First-principles data

| Compound | Space group | System | Theory | Remark | net magnetization [μB per atom] |
|---|---|---|---|---|---|
| Mn-Rh-Al compound MnRh6Al5 | Cmmm | (010) surface plane, 6.3 Å thick | DFT-LDA | - | 0.34 |
| CrMg4STe4 | I-4 | - | DFT (r2SCAN) | - | 0.40 |
| TlCuIn2Te4 (thallium copper indium telluride) | I-4 | - | DFT (r2SCAN) | - | 0.00 |
| CuMg4O5 (copper magnesium oxide) | I4/m | - | r2SCAN+U | - | 0.00 |
| BaMnCoAs2 (barium manganese cobalt arsenide) | I-4m2 | - | DFT (r2SCAN) | - | 0.00 |
| Rh2CoBi | I4/mmm | - | WC | - | 0.53 |
| Sr2PbMnCl8 | P2/m | - | r2SCAN+U+rVV10 | - | 0.00 |
| Cl4Cs2NpO2 | C2/m | - | r2SCAN+U | - | 0.11 |
| KAgCoBr5 (potassium silver cobalt bromide) | C2/c | - | r2SCAN+U+rVV10 | - | 0.00 |
| Sc-Al compound ScAl3 | I4/mmm | - | DFT (r2SCAN) | - | 0.00 |
| AlV2O4 (aluminum vanadium oxide) | I4_1/amd | - | DFT (r2SCAN) | - | 0.00 |
| Sr2YF8 (strontium yttrium fluoride) | P-1 | - | DFT (r2SCAN) | - | 0.00 |
| Nb-Mo-Al compound NbMoAl6 | C2/m | (010) surface plane, 9.7 Å thick | DFT-LDA | - | 0.00 |
| magnetoplumbite-type Cr9Ga3O19Sr | - | - | r2SCAN+U | - | 0.00 |
| BCFe6 | Pmc2_1 | - | DFT (r2SCAN) | - | 1.77 |
| Fe-Pd-Zn compound Fe2Pd9Zn | P4/mmm | - | DFT (r2SCAN) | - | 0.77 |
| Sc-V-Al compound ScVAl | Imma | - | DFT (r2SCAN) | - | 0.00 |
| O11Te4Tm2 | C2/c | - | r2SCANh | 4f moments left out | 0.00 |
| Zr2Se3S3 | Pm | - | rev-vdW-DF2 | - | 0.00 |
| Mg2TaO4 (magnesium tantalum oxide) | I4_1/amd | - | DFT (r2SCAN) | the magnetic order is undecided | 0.00 |
| MgSb2Si | I-42d | - | DFT (r2SCAN) | - | 0.00 |
| In2Ga4O9 (indium gallium oxide) | P6_3/mcm | - | DFT (r2SCAN) | - | 0.00 |
| Cu(IO3)2·2H2O | P2_1/c | - | r2SCAN+rVV10 | - | 0.00 |
| Eu2MgH6 (europium magnesium hydride) | P-3m1 | - | WC | - | 1.56 |